First-principles data

[r²SCAN+rVV10] (001)-oriented Ba5SiO4Br6 surface (space group No. 15), terminated by a half-occupied layer of Br, with Ba beneath: calculated gap at face = 4.02 eV
[r²SCAN] (10-1)-oriented Sr2YNbO6 surface (space group No. 14), O-terminated, with O and O beneath: calculated gap at face = 3.39 eV